First-principles data

1. tetragonal Al5Co4Mo [P4/mmm]: PET-OMat-S (machine-learned potential) cell volume 123.2 Å³, number of atoms in the cell 10
2. orthorhombic Fe3Cr5 [Cmmm]: MEAM (force field) unit cell volume (Z = 2) 189.7 Å³
3. Ni-diopside (NiCaSi2O6): PET-OMat-S (machine-learned potential) volume of the unit cell (40 atoms) 452.5 Å³
4. rhombohedral Pt2Al3 [R-3m]: PBE cell volume (hexagonal axes, Z = 3) 237.5 Å³, volume per atom 15.83 Å³
5. monoclinic Mo2S3Se [Pm]: vdW-DF3-opt1 cell volume 109.4 Å³, number of formula units Z 1
6. tetragonal AlCuCs2P2 [P4_2/m]: HSE06 conventional cell volume 355.0 Å³, number of atoms in the cell 12
7. LiRhPdZn [F-43m]: optB88-vdW unit cell volume 215.6 Å³, number of atoms in the cell 16
8. β-vanadium pentoxide: r2SCAN+rVV10 cell volume V 153.7 Å³, number of atoms in the cell 14
9. trigonal Ti3Si5C8 [P3m1]: PBEsol cell volume (16 atoms) 181.1 Å³
10. rhombohedral Bi2LiK2Rb2Cs [R-3m]: TPSS unit cell volume (hexagonal axes) 1052 Å³, number of formula units Z 3
11. orthorhombic WGeSi [Cmcm]: PBE volume of the conventional unit cell (12 atoms) 174.6 Å³, volume per atom 14.55 Å³
12. Magnéli phase V5O9: r2SCAN+U+rVV10 conventional cell volume (28 atoms) 281.4 Å³
13. tetragonal C12A7 [I-4]: PBE+D3 unit cell volume 1726 Å³, number of formula units Z 2
14. Ba4CaS5 [R-3m]: MACE-MPA-0 (machine-learned potential) unit cell volume (hexagonal axes) 947.9 Å³, number of formula units Z 3
15. stibnite Sb2S3 [Pnma]: HSE06 conventional cell volume (Z = 4) 527.0 Å³, volume per atom 26.35 Å³
16. monoclinic Zn2Ba2Se3S [C2/m]: PET-OMat-S+D3(BJ) (machine-learned potential) unit cell volume 1088 Å³, number of formula units Z 4
17. orthorhombic Cu6Sc3In2Mg [Immm]: HSE06 unit cell volume 394.7 Å³, number of atoms in the cell 24, volume per atom 16.45 Å³
18. monoclinic Sn2Pb2Se3Te [Cm]: r2SCAN unit cell volume 478.7 Å³, number of formula units Z 2
19. tetragonal AgNi3Ir4 [P-4m2]: r2SCAN cell volume (8 atoms) 106.4 Å³, volume per atom 13.30 Å³
20. Hf4VS6Se4 [P3m1]: r2SCAN+D3(BJ) volume of the unit cell 338.9 Å³, number of atoms in the cell 15, volume per atom 22.60 Å³
21. monoclinic Ga6P5As [Cm]: PET-OMAD-S (machine-learned potential) conventional cell volume 492.3 Å³, number of atoms in the cell 24, volume per atom 20.51 Å³
22. rhombohedral CuNi2Co2 [R3m]: EAM (force field) cell volume (hexagonal axes) 167.5 Å³, number of formula units Z 3
23. cubic AlCuNiTi [F-43m]: MACE-MPA-0 (machine-learned potential) volume of the unit cell (Z = 4) 211.4 Å³, volume per atom 13.21 Å³
24. hexagonal tungsten dinitride [P-6m2]: RPBE unit-cell volume (Z = 1) 29.36 Å³, volume per atom 9.786 Å³